{"formula": "melilite-type Dy2Be2GeO7", "xc": "DFT (r2SCAN)", "remark": "without LO-TO splitting", "top optical phonon [cm⁻¹]": 986}